Calculated properties

With DFT-r2SCAN, we obtain for PtIn2 (Fm-3m) an electron-phonon coupling parameter of 0.331 and an electron mean free path (EMFP) at 300 K of 17.61 nm.
With DFT-PBE, we obtain for InTe-II a volumetric mass density of 6.47 g/cm^3, an energy relative to competing phases of 51 meV atom⁻¹, a cohesive energy of 2.66 eV per atom and a total density of states (TDOS) at EF of 0.49 per eV per atom. Measurements on InTe (I4/mcm) find a density of 6.29 g/cm³ (298 K).
With r2SCAN+rVV10, we obtain for CaLaN (R3m) a volume per atom of 24.2 Å^3/atom.
With DFT-r2SCAN, we obtain for PtCuBe4 (F-43m) a volumetric mass density of 8.68 g/cm^3, an energy relative to competing phases of 14 meV atom⁻¹, a cohesive energy of 4.55 eV per atom and a total density of states (TDOS) at EF of 0.22 per eV per atom.
With rev-vdW-DF2, we obtain for graphite (C) (P63/mmc) (+1% (0001) biaxial strain) a relative change in the (0001) interplanar spacing of 0.199 %.
With DFT-r2SCAN, we obtain for AgClF (Cmmm) (remark: the magnetic order is undecided) a maximum local magnetic moment of 0.45 μB, a magnetization of 0.17 T, a magnitude of the spin polarization at the Fermi level of 6 % and an E(lowest non-FM order) − E(FM) of 1 meV per magnetic atom.
Calculations on Rb2S3 (Cmc21) with time-dependent LDA yield a position of the main maximum of −Im(1/ε) in TD-DFT of 22.5 eV.
With mBJ, we obtain for cubic BN (+2% (110) biaxial strain) a directional harmonic mean hole mass ⟨1/mh*⟩⁻¹ of 0.572 m_e.